delta-lithium aluminum oxide
functional: DFT-r2SCAN
unit-cell volume (16 atoms): 124.6 Å³